First-principles data

D019 Ni3Sn | DFT-PBEsol | formation energy: -0.22 eV per atom [experiment: formation enthalpy -24.6 kcal/mol (MgCd3 type, 298 K)]
ScCo2B2 (I4/mmm, #139) | DFT-PBE | formation energy: -0.62 eV per atom
AcHO (F-43m, #216) | the Bethe-Salpeter equation (on r²SCAN's bands) | binding energy of the lowest singlet exciton by the Bethe-Salpeter equation: 0.683 eV | height of the first bright exciton above the lowest singlet: 0.000 meV | total oscillator strength of the first bright exciton: 6.61 per nm³ | best-polarised oscillator strength of the first bright exciton: 6.6 per nm³ | height of the lowest singlet exciton above the lowest triplet: 210.2 meV
CaCu5-type YNi5 | DFT-r2SCAN | density: 7.99 g/cm³ | energy above competing phases: -33 meV/atom | cohesive energy: 4.84 eV/atom | states at Fermi level: 0.71 per eV per atom [experiment: density 7.76 g/cm³ (CaCu5 type, X-ray density from lattice constants)]
CuAuSe4 (P2_1/m, #11) | DFT-r2SCAN | density: 7.06 g/cm³ | energy above competing phases: -6 meV/atom | cohesive energy: 3.02 eV/atom
NbTeI3 (P2/c) | r²SCAN+rVV10 | density: 5.59 g/cm³ | energy above competing phases: -17 meV/atom | cohesive energy: 3.28 eV/atom
boron phosphide (P6_3/mmc, #194), sheet, 2 layers thick | rev-vdW-DF2 | cleavage energy: 0.38 J/m²
GdReO4I2 (I-4m2, #119) | r²SCAN+rVV10 | volume: 24.6 Å³ per atom
zinc cobaltite (P2/m, #10) | r²SCAN+U | formation energy: -1.26 eV per atom
YCuSn (P6_3mc, #186) | DFT-PBE | volume: 21.8 Å³ per atom
Ca2SBr2 (P-3m1, #164) | r²SCAN+rVV10 | net magnetic moment: 0.00 μB per atom
PbHgTe2 (R3m, #160), sheet, 2 layers thick | PBE+D3(BJ) | cleavage energy: 0.37 J/m²